Compound	Symmetry	Method	Vibrational free energy at 50 K [meV per atom]	Vibrational free energy at 100 K [meV per atom]	Vibrational free energy at 200 K [meV per atom]	Vibrational free energy at 298 K [meV per atom]	Vibrational free energy at 600 K [meV per atom]	Vibrational free energy at 1000 K [meV per atom]
YCrIrO6	P-31c	r2SCAN+U	69	67	59	43	-39	-204